Computed values

* Ga2Sr2O5 (space group #61): r²SCAN hole effective mass along [100] 2.5 m0, hole effective mass along c 14 m0, b-axis hole mass mh,b 27 m0
* ZrNbMo (space group I4mm): r²SCAN plasma energy 5.09 eV, √⟨v_F²⟩ 3.94 ×10⁵ m/s, resistivity–mean free path product (ρλ) 8.54 ×10⁻¹⁶ Ω m², lowest Drude plasma frequency 3.98 eV, maximum plasma frequency 5.56 eV, product of bulk resistivity and mean free path (ρ0λ) along the optimal axis 7.18 ×10⁻¹⁶ Ω m²
* NiTiP2 (space group #129): r²SCAN shortest Ni–P distance 2.24 angstrom, dNN(P–P) 2.47 angstrom, shortest Ti–P distance 2.57 angstrom
* interface of PbZr0.75Ti0.25O3 with PbSnO3 grown on PbSnO3(001): a dielectric-dependent hybrid + SOC (remark: this method failed a lab check: barrier for electrons) conduction band offset Ec(PbSnO3) − Ec(PbZr0.75Ti0.25O3) -0.499 eV